C2 Nd28 O41 (P-1, no. 2) by r2SCAN => volume of the unit cell (Z = 1) 1105 Å³
Cu2 Nb1 S4 Tl1 (P2, no. 3) by r²SCAN+rVV10 => unit cell volume 194.6 Å³, number of formula units Z 1
F1 Gd1 O15 Zr7 (P1, no. 1) by r2SCAN => unit cell volume (24 atoms) 289.4 Å³
Ag1 Pt5 Ta2 (P4/mmm, no. 123) by SevenNet-0 (machine-learned potential) => unit cell volume (Z = 1) 128.9 Å³
CsTi3Bi2Sb3 (P63/mmc) by r²SCAN+rVV10 => volume of the conventional unit cell (18 atoms) 526.0 Å³
Be1 Co1 Pt4 (P4/mmm, no. 123) by r2SCAN => volume of the unit cell (Z = 1) 79.98 Å³
Ru3 V2 (I4/mmm, no. 139) by PBEsol => unit cell volume 133.4 Å³, number of atoms in the cell 10, volume per atom 13.34 Å³
Sc2Co3Sn2 (R3m) by PBEsol => unit cell volume (hexagonal axes, Z = 3) 335.3 Å³
Ni3 V2 (Cmcm, no. 63) by r2SCAN => cell volume V 229.9 Å³, number of atoms in the cell 20
CSi2 (P3m1) by PBEsol => unit cell volume 75.90 Å³, number of atoms in the cell 6
cubic spinel trigermanium tetranitride by LDA => unit-cell volume 544.3 Å³, number of formula units Z 8, volume per atom 9.720 Å³
Hg4S3Se (Pmn21) by PBEsol => volume of the conventional unit cell 422.8 Å³, number of formula units Z 2, volume per atom 26.42 Å³
B3 Ca3 La1 O9 (Ama2, no. 40) by PBEsol => cell volume V (Z = 4) 806.4 Å³
Cr1 Ta7 (C2/m, no. 12) by PET-OMat-S (machine-learned potential) => unit-cell volume 279.8 Å³, number of atoms in the cell 16
Al1 Cu1 Mn2 (P4/nmm, no. 129) by r²SCAN+rVV10 => unit cell volume 105.8 Å³, number of atoms in the cell 8
Cr1 F12 K1 Mn1 Ni2 (Pmm2, no. 25) by r²SCAN+U => unit cell volume (17 atoms) 231.0 Å³, volume per atom 13.59 Å³
Li2GeS3 (Cc) by r²SCAN+rVV10 => cell volume 479.8 Å³, number of formula units Z 4
Hf6 Mg3 N8 (P-3m1, no. 164) by r2SCAN => volume of the unit cell (Z = 1) 204.7 Å³, volume per atom 12.04 Å³
Ca1 La3 (P-6m2, no. 187) by PET-OMAD-S (machine-learned potential) => cell volume (4 atoms) 144.2 Å³, volume per atom 36.05 Å³
K3LiCr2O8 (P-3m1) by MACE-MPA-0 (machine-learned potential) => unit cell volume 220.7 Å³, number of formula units Z 1
Dy2RePt3Si4 (P-4m2) by MACE-MPA-0 (machine-learned potential) => unit cell volume 172.0 Å³, number of atoms in the cell 10
C2 Si1 W1 (P3m1, no. 156) by PBEsol => unit cell volume 183.2 Å³, number of atoms in the cell 16
Ge1 Si4 (I41/a, no. 88) by r2SCAN => unit cell volume 411.4 Å³, number of formula units Z 4
Co12Al11P (C2/m) by r2SCAN => unit cell volume (Z = 2) 541.9 Å³
K2Rh2SnO6 (C2/m) by r2SCAN => conventional cell volume (22 atoms) 309.8 Å³
Hf1 Nb2 S8 Sn1 (P2/m, no. 10) by HSE06+D3(BJ) => unit cell volume 239.1 Å³, number of formula units Z 1
Br1 I3 Na2 Sn1 (I4mm, no. 107) by PET-OMat-S (machine-learned potential) => volume of the unit cell 625.7 Å³, number of atoms in the cell 14
Ge2 Mo1 Nb2 (P4/mbm, no. 127) by r²SCAN+D3(BJ)-ATM => unit cell volume 160.7 Å³, number of atoms in the cell 10, volume per atom 16.07 Å³
NaCl-type copper monoiodide by r²SCAN+rVV10 => volume of the conventional unit cell (8 atoms) 182.1 Å³
InS (F-43m) by PBE => volume of the conventional unit cell (Z = 4) 251.8 Å³
In1 Lu3 S4 (Pm-3m, no. 221) by PBE => unit cell volume 167.1 Å³, number of formula units Z 1
Mg1 Pt1 (Pm-3m, no. 221) by r2SCAN => unit cell volume 30.78 Å³, number of formula units Z 1